AcMgPbI (R-3m) by r²SCAN+rVV10 -> hole eff. mass (ab plane) 1.0 mₑ, m*h,∥c 11 mₑ
Fe₂NiIr₅ (No. 139) by DFT (r2SCAN) -> iron electric field gradient (Vzz) 2.33 ×10²¹ V/m², ηQ(Fe) 0.24, nickel electric field gradient (Vzz) 3.04 ×10²¹ V/m², ηQ(Ni) 0.00, absolute value of the nuclear quadrupole coupling constant of nickel 11.9 MHz, highest Ni NQR frequency 5.95 MHz